Compound	Space group	System	Theory	Remark	Result
orthorhombic MgSiN$_2$	Pna2$_1$, orthorhombic	-	DFT-HSE06	-	net magnetization 0.0 Bohr magnetons per atom
nickel chromium titanium sulfide NiCrTiS$_4$	Imma, orthorhombic	T/K = 300	DFT-r2SCAN	metallic, and in good metals electrons carry most of the heat; the lattice part leaves out scattering by electrons, so may be too high	phonon thermal conductivity (κ$_{ph}$) 6.6 W m-1 K-1; monoisotopic lattice thermal conductivity 6.6 W m-1 K-1; lattice contribution to the thermal conductivity with 100 nm grains 3.7 W m-1 K-1; thermal diffusivity α (lattice only) 3.1 mm²/s; C$_V$/V 2.15 MJ/(m³ K); anharmonic phonon line width in % of frequency (heat-capacity-weighted average) 2.2
Sr$_2$Cu$_2$MgO$_2$Se$_2$	I4/mmm, tetragonal	-	DFT-PBEsol	-	Hill shear modulus 44.77 GPa; VRH-averaged elastic modulus E 113.3 GPa; C$_{11}$ 174.8 GPa; C$_{12}$ 56.75 GPa; C$_{13}$ 46.17 GPa
Sc$_2$NS	R$\bar{3}$m, rhombohedral	-	DFT-r2SCAN	-	bulk elastic modulus 147 GPa
Ra3In2O5Br2	I4/mmm	-	DFT-r2SCAN	-	formation energy -2.3 eV/atom
NbAsTe	Immm, orthorhombic	-	DFT-r2SCAN	-	second-order elastic constant C$_{44}$ 54.5 GPa; second-order elastic constant C$_{55}$ 86.1 GPa; second-order elastic constant C$_{66}$ 53.6 GPa
barium gold arsenide BaAuAs$_2$	Cmcm, orthorhombic	-	r2SCAN+rVV10	-	modulus of elasticity in shear 27.3 GPa; tensile modulus 72.3 GPa; Poisson ratio (ν) 0.32; ρ 8.13 g cm⁻³; K 68.1 GPa; universal elastic anisotropy index 0.19
Zr2NbGa2	P4/mbm	-	DFT-r2SCAN	The state that began with all its spins parallel has lost its moments, and lies 14 meV per spin above this order in r2SCAN, which is far less than parallel spins do in the model. So its spins don't follow the model, and none of these values can be relied on	paramagnetic Curie temperature θ$_p$ -88 K; spin-wave bandwidth 134 meV
ScAu5	P-62m	-	DFT-r2SCAN	-	σ$_{abs}$/V for a small spherical nanoparticle in water at λ = 400–700 nm 16 μm²/μm³; σ$_{abs}$/V for a small spherical nanoparticle in water at λ = 700–1350 nm 7.5 μm²/μm³
Sc8Ta	I4/mmm	-	DFT-r2SCAN	-	net magnetization 0.0 Bohr magnetons per atom
1T-PdSe2	P-3m1	at 5 GPa	PBEsol+DMFT	-	highest long-lived on-site d-electron moment in the paramagnetic (PM) phase 0.033 Bohr magnetons; max. instantaneous d moment 0.936 Bohr magnetons; QP mass enhancement 1.031
C$_8$H$_8$BF$_2$LiN$_2$O$_4$ (110) surface	P2$_1$/m, monoclinic	top layer H (out of COH), then 2 H (out of COH$_3$), N (out of NF), C, F, C, CH (out of CH$_2$), CH$_2$, C, BO (out of BOF) and C, from the bulk band edges	DFT-HSE06	-	surface EA 2.9 eV
W$_3$Mo/a-ZrO$_2$ stack	-	-	DFT-r2SCAN	a learned potential made the glass; this method failed a lab check: effective work function on HfO₂	effective work function (EWF) 4.039 eV
Ag2MgGeO4	I-4	electrons	HSE06+SOC	-	thermoelectric power (TEP) at 900 K with doping of 1e+18 per cubic centimetre -498 μV K⁻¹; thermoelectric power (TEP) at 900 K with doping of 1e+19 per cubic centimetre -302 μV K⁻¹; thermoelectric power (TEP) at 900 K with doping of 1e+20 per cubic centimetre -129 μV K⁻¹
ordered Sn$_{0.5}$Ge$_{0.5}$Te	Cc, monoclinic	-	DFT-r2SCAN	-	V/N 31 Å³/atom
In2Sc3AlN6	Pm	-	DFT-HSE06	-	calculated min. direct gap 2.693 eV; hole eff. mass (directional harmonic avg.) 0.429 m0
TaPd$_8$ intermetallic	I4/mmm, tetragonal	-	EAM (force field)	-	wavenumber of the lowest-lying optical phonon at the Brillouin zone centre (negative if imaginary) 99.06 cm⁻¹
Rb2SrThS4	P2/m	interstitial H	r2SCAN+rVV10 with HSE06 band edges	-	charge-state transition level (+/−) referenced to the VBM 2.10 eV; charge-state transition level (+/−) under the CBM 1.10 eV
calcium lanthanum telluride CaLa$_4$Te$_5$	I4/m, tetragonal	I-for-Te substitution (next to 1 Ca and 5 La), 1 of 15 replaced	DFT-r2SCAN	-	substitutional energy 1.2 eV
molybdenum phosphide MoP$_4$	C2/c, monoclinic	negative charge carriers (e⁻)	r2SCAN+SOC	The undoped crystal's own electrons and holes change the coefficient by 10 μV/K or more up to 10²⁰ per cm³ at 300 K, up to 10²⁰ at 600 K and up to 10²¹ at 900 K, and the second set's often at heavier doping and lower temperature too. Those values hang on the overlap, and on giving electrons and holes the same relaxation time. r2SCAN can close a real gap. HSE06 gives these bands a gap of 0.03 eV	thermoelectric power (TEP) at 900 K with doping of 1e+18 per cubic centimetre -17 μV K⁻¹; thermoelectric power (TEP) at 900 K with doping of 1e+19 per cubic centimetre -18 μV K⁻¹; thermoelectric power (TEP) at 900 K with doping of 1e+20 per cubic centimetre -32 μV K⁻¹; thermoelectric power (TEP) at 900 K with doping of 1e+21 per cubic centimetre -76 μV K⁻¹
FeCSi	C2/m, monoclinic	nonmagnetic calculation	TM	-	average DOS within approximately ±0.4 eV of the Fermi level 0.571 states/eV per atom
LiBO$_2$	I$\bar{4}$2d, tetragonal	Li self-interstitial	DFT-HSE06	-	charge-state transition level (+/0) referenced to the VBM 9.08 eV; charge-state transition level (+/0) under the CBM 0.13 eV
strontium iridium silver germanide Sr$_2$Ir$_3$AgGe$_4$	P$\bar{4}$m2, tetragonal	-	DFT-r2SCAN	-	zz component of the Sr electric-field-gradient tensor in its principal axis system 2.46 ×10²¹ V/m²; Sr quadrupolar asymmetry parameter η$_Q$ 0.84; absolute value of the nuclear quadrupole coupling constant of strontium 18.2 MHz; max. NQR freq. (Sr) 2.85 MHz; zz component of the Ag electric-field-gradient tensor in its principal axis system 9.53 ×10²¹ V/m²; Ag quadrupolar asymmetry parameter η$_Q$ 0.00
lanthanum manganese scandium sulfide La$_2$MnScS$_6$	P2$_1$/c, monoclinic	-	DFT-r2SCAN	-	CBM effective mass 0.87 m0
calcium zirconium tantalum nitride Ca$_3$ZrTa$_3$N$_8$	R$\bar{3}$m, rhombohedral	-	DFT-r2SCAN	-	density of states at the Fermi energy including spin-orbit interaction 0.15 per eV per atom; E$_{coh}$ (SOC) 6.29 eV/atom
Zn2CrO4	P4122	-	DFT-r2SCAN	-	maximum local magnetic moment 1.73 Bohr magnetons; J$_s$ 0.32 T; ferromagnetic stabilization energy relative to the lowest competing magnetic order 10 meV per magnetic atom
Pd$_3$B (001) (Pnma)/CdP$_2$ (100) (Pna2$_1$) Schottky contact	-	-	r2SCAN+rVV10 with HSE06 band edges	this method failed a lab check: a barrier's change between two metals on one substrate	φ$_{Bn}$ 1.18 eV; φ$_{Bp}$ 0.94 eV
Ga$_3$P$_2$Sb	Cm, monoclinic	-	DFT-r2SCAN	-	formation energy -0.4 eV/atom
ordered LaGa$_{0.8}$Al$_{0.2}$	P4/mmm, tetragonal	-	DFT-r2SCAN	-	Fermi-level DOS projected onto La 5d orbitals (per eV per La atom) 0.45; Fermi-level DOS projected onto La 4f orbitals (per eV per La atom) 0.057; Fermi-level DOS projected onto Ga 4s orbitals (per eV per Ga atom) 0.030; Fermi-level DOS projected onto Ga 4p orbitals (per eV per Ga atom) 0.22; Fermi-level DOS projected onto Al 3p orbitals (per eV per Al atom) 0.18
δ-Pd2Al3	P-3m1	(11-20) surface	r2SCAN+rVV10	-	work function Φ 4.8 eV
NaI (110) (Fm$\bar{3}$m) grown on Zn$_2$SnO$_4$ (100) (Imma) [spinel (110)]	-	-	r2SCAN+rVV10	-	work of separation 1.03 J m-2; minimum interfacial distance 2.29 angstrom; dipole potential step across the interface -0.293 eV
Ru$_2$CoCu$_4$Al intermetallic	R3m, rhombohedral	Pd-for-Ru substitution (next to 3 Al, 1 Co, 7 Cu and 3 Ru), 1 of 8 replaced	AM05	doubtful: it includes the strain energy of another functional's geometry	substitutional energy -1.1 eV